According to r2SCAN, rhombohedral iron cobalt germanide Fe4CoGe2 (space group R-3m, No. 166) has a density of electronic states g(E) within roughly 0.4 eV on either side of the Fermi level of 0.566 states/eV per atom, a degree of spin polarisation around EF of -35.49 % and a highest spin moment of any atom of 2.760 μB.